Simulation summary

crystal & space group & theory & EFG tensor eigenvalue Vzz for Zn [×10²¹ V/m²] & quadrupole asymmetry parameter for zinc & Zn quadrupolar coupling constant CQ (absolute value) [MHz] & highest NQR transition frequency for Zn [MHz] \\
\hline
FeCo2Zn & P4/mmm & r2SCAN & -0.57 & 0.00 & 1.68 & 0.503 \\